Compound & Symmetry & Theory & 5s-projected electron count per Sn site in the occupied bands & Centre of gravity of the occupied Sn 5s states with respect to the top of the valence band [eV] & 5p-projected electron count per Sn site in the occupied bands & Centre of gravity of the occupied Sn 5p states with respect to the top of the valence band [eV] & 2p-projected electron count per C site in the occupied bands & Centre of gravity of the occupied C 2p states with respect to the top of the valence band [eV] \\
\hline
C6H18MnN4Se3Sn & P-1, triclinic & r2SCAN+rVV10 & 1.3 & -8.31 & 1.6 & -3.38 & 2.8 & -6.63 \\